Computed values

## tetragonal Rh₁₄FeSc in P4/mmm, tetragonal
r2SCAN results
Sc 3d orbital occupancy per atom: 1.8
centroid of the occupied Sc 3d PDOS (E_F = 0): -2.70 eV
Fe 3d orbital occupancy per atom: 6.4
centroid of the occupied Fe 3d PDOS (E_F = 0): -3.70 eV
Rh 4d orbital occupancy per atom: 8.2
centroid of the occupied Rh 4d PDOS (E_F = 0): -2.95 eV

## monoclinic La₂Se₃O₁₂ in C2/c, monoclinic
r2SCAN results
cell volume per atom: 16.2 Å^3/atom

## rhombohedral Ir₈La₃Ca in R3m, rhombohedral
r2SCAN results
unscreened Drude plasma energy: 2.64 eV
smallest eigenvalue of the unscreened plasma frequency tensor: 2.51 eV
lowest plasmon energy: 12.68 eV
localized surface plasmon resonance quality factor −ε_1/ε_2 at 633 nm: 0.37
total solar absorptance of an opaque surface: 34 %
visible light transmittance of a 10 nm film: 18 %

## monoclinic SnBe₂GeP₂As₂ in C2, monoclinic
PET-OMAD-S (machine-learned potential) results
remark: without LO-TO splitting
highest Γ-point phonon frequency: 579 1/cm

## hexagonal WCdN₂ in P6₃mc, hexagonal
r2SCANh results
calculated band gap: 0.00 eV

## orthorhombic ZnHg₃SeTe₃ in Pmm2, orthorhombic, +2.4% biaxial strain in the (001) plane, other dimensions held
Stillinger-Weber (force field) results
lowest zone-center optical phonon frequency (negative if imaginary): 40.86 1/cm

## monoclinic InZn₂AsO₆ in C2/c, monoclinic, electron transport
r2SCAN with spin–orbit coupling results
maximum power factor divided by relaxation time at 300 K: 2.0 ×10¹⁰ W/(m K² s)
maximum power factor divided by relaxation time at 600 K: 5.5 ×10¹⁰ W/(m K² s)
maximum power factor divided by relaxation time at 900 K: 9.9 ×10¹⁰ W/(m K² s)

## CsNiCl3-type CdCsBr₃, valence-band holes
HSE06 with spin–orbit coupling results
thermoelectric power (TEP) at 900 K with doping of 1e+18 per cubic centimetre: 743 uV/K
thermoelectric power (TEP) at 900 K with doping of 1e+19 per cubic centimetre: 545 uV/K
thermoelectric power (TEP) at 900 K with doping of 1e+20 per cubic centimetre: 348 uV/K
thermoelectric power (TEP) at 900 K with doping of 1e+21 per cubic centimetre: 158 uV/K

## tetragonal Ti₂Eu₂SrO₇ in I4/mmm, tetragonal
r2SCAN results
distance to the convex hull: 0.0 meV atom⁻¹
cohesion energy: 6.36 eV/atom
D_calc: 6.52 g/cm³

## Rb2LiRhF6 in R-3m
r2SCAN results
energy separation between the two highest valence bands: 0.00 eV

## trigonal Pt₃SnS₄Se₄ in P3m1, trigonal
r2SCAN+D3(BJ) results
cell volume per atom: 21.1 Å^3/atom

## tetragonal Ga₆ZnHf in P4/mmm, tetragonal
r2SCAN results
cell volume per atom: 16.7 Å^3/atom

## a-Zr₂₄.₉Hf₄.₆Ta₃.₃O₆₇.₂
r2SCAN+rVV10 results
remark: a learned potential made the glass
material density: 6.364 g/cm³
Young modulus: 138 GPa
average coordination number of the cations: 6.47
avg. bond length: 2.113 Å
per-atom formation energy: -3.60 eV/atom

## monoclinic Al₁₄Cu₃S₂₄ in Cm, monoclinic
r2SCAN results
shear modulus of elasticity: 42.7 GPa
Young modulus: 111 GPa
lateral contraction ratio ν: 0.29
D_calc: 3.02 g/cm³
hydrostatic bulk modulus: 89.7 GPa
universal anisotropy factor A_U: 0.64

## Cu2As2O7 in C2/m
r2SCAN results
distance to the convex hull: 58 meV atom⁻¹
cohesion energy: 4.09 eV/atom
D_calc: 5.03 g/cm³
experiment: Cu2As2O7 (monoclinic): density = 4.67 g/cm³

## O-terminated diamond (100) contacted by PtTe
r2SCAN with HSE06 band edges results
remark: this method failed its lab check
electron injection barrier: 2.58 eV
hole injection barrier: 2.72 eV